Simulation summary

Crystal & Space group & System & Theory & Remark & Result \\
\hline
BaTiP2S8 & P-3, trigonal & - & r2SCAN meta-GGA & - & energy above hull 80 meV/atom; cohesive energy 4.05 eV/atom; density 3.14 g/cm³ \\
CsPuF5 & C2/c, monoclinic & - & r²SCAN+U & - & net magnetic moment 0.57 μB per atom \\
ScHf2TaC4 & P4/mmm, tetragonal & - & r2SCAN meta-GGA & - & calculated band gap 0.00 eV \\
Y4AlSe3 & Pm-3m, cubic & - & r2SCAN meta-GGA & - & field gradient Vzz (Al) 0.00 ×10²¹ V/m²; field gradient Vzz (Se) 4.49 ×10²¹ V/m²; field gradient's asymmetry (Se) 0.00 \\
RbLi2MnCl6 & P1 & - & HSE06 hybrid DFT & - & sizes of the largest moments within atomic spheres (Mn) 3.75 μB \\
KLiHgS2 & I-4m2, tetragonal & - & r2SCAN meta-GGA & - & volume 23.4 Å³ per atom \\
Zr2Pt2GaBi(101) surface & I-42d, tetragonal & top layer a half-occupied layer of Pt, then ZrBi, from the bulk band edges & r2SCAN meta-GGA & - & surface electron affinity 3.24 eV \\
K3NaCd2F9 & P-3m1, trigonal & - & r2SCAN meta-GGA & - & field gradient Vzz (Na) -0.25 ×10²¹ V/m²; field gradient's asymmetry (Na) 0.00; quadrupole coupling size (Na) 0.630 MHz; highest NQR line (Na) 0.315 MHz; field gradient Vzz (Cd) 0.63 ×10²¹ V/m²; field gradient's asymmetry (Cd) 0.00 \\
BaRh2In2 & C2/m & - & r2SCAN meta-GGA & - & elastic constant (C11) 72.3 GPa; elastic constant (C12) 38.8 GPa; elastic constant (C13) 38.6 GPa; elastic constant (C22) 116 GPa; elastic constant (C23) 64.9 GPa; elastic constant (C33) 102 GPa \\
CaCu4Sn2 & I4/mcm, tetragonal & - & r2SCAN meta-GGA & - & interband ε2 (3 eV) 15; interband ε2 (5 eV) 6.3 \\
Sr2CaSn5(101) surface & Cmcm, orthorhombic & - & r2SCAN meta-GGA & - & work function 3.60 eV \\
melt-quenched amorphous InGaZnO4 & - & phosphorus on the gallium site, average over sites, Fermi level at the valence-band edge, elemental reservoirs: black phosphorus and alpha-phase gallium & r2SCAN meta-GGA & the same calculation in HSE06 failed its lab check; a learned potential made the glass & formation energy (charge +2) -3.81 eV \\
pyrite-type tin dioxide & - & holes in the valence band & HSE06 with spin–orbit coupling & - & Seebeck coefficient at 300 K (doping 1e+18 per cm³) 802 μV/K; Seebeck coefficient at 300 K (doping 1e+19 per cm³) 603 μV/K; Seebeck coefficient at 300 K (doping 1e+20 per cm³) 405 μV/K; Seebeck coefficient at 300 K (doping 1e+21 per cm³) 210 μV/K \\
BaCu2Al3 & Cmcm, orthorhombic & - & r2SCAN meta-GGA & - & interband ε2 (3 eV) 18; interband ε2 (5 eV) 5.7 \\
FeIr3 & P4/mmm, tetragonal & (001) in-plane biaxial strain of +2.25%, no out-of-plane cell relaxation & PBEsol+DMFT & - & largest lasting moment of a d shell in the paramagnet 1.170 μB; largest instantaneous moment of a d shell 2.179 μB; mass enhancement of the quasiparticles 1.609 \\
sodium orthothioborate(001) surface & C2/c, monoclinic & top layer a half-occupied layer of Na, then BS3 & r2SCAN meta-GGA & - & calculated gap at face 2.82 eV \\
Au7Sb & C2/m, monoclinic & - & r2SCAN meta-GGA & - & interband ε2 (3 eV) 9.6; interband ε2 (5 eV) 5.5 \\
Sr2NpZrO6 & C2/m, monoclinic & - & r2SCAN meta-GGA & - & calculated band gap 1.78 eV \\
Mg2VWO6 & P1, triclinic & - & r²SCAN+U & - & electrons per atom (filled shells, V 3d) 3.1; band centre from the valence band top (filled shells, V 3d) -2.73 eV; electrons per atom (filled shells, W 5d) 3.2; band centre from the valence band top (filled shells, W 5d) -5.69 eV; electrons per atom (filled shells, O 2p) 5.1; band centre from the valence band top (filled shells, O 2p) -4.75 eV \\
CaAu3Sb2 & Immm, orthorhombic & - & r2SCAN meta-GGA & - & volume 23.0 Å³ per atom \\
Fe2Pd5 & C2/c, monoclinic & - & r2SCAN meta-GGA & - & shear modulus 50 GPa; Young's modulus 138 GPa \\
Zn (0001)/Ca-terminated CaZrO3 (010) (orthorhombic perovskite structure) stack & - & - & r²SCAN+rVV10 with HSE06 band edges & - & electron barrier 1.90 eV \\
Pr3Os2O10 & C2/m, monoclinic & - & r2SCAN meta-GGA & - & net moment without 4f moments 0.00 μB per formula unit \\
Cu3TaTeSe3 & R3m & - & r2SCAN meta-GGA & signs depend on the cell's orientation & Pockels coefficient (r33) -1.39 pm/V; Pockels coefficient (r13) 0.79 pm/V; Pockels coefficient (r51) 0.57 pm/V; Pockels coefficient (r22) 0.20 pm/V \\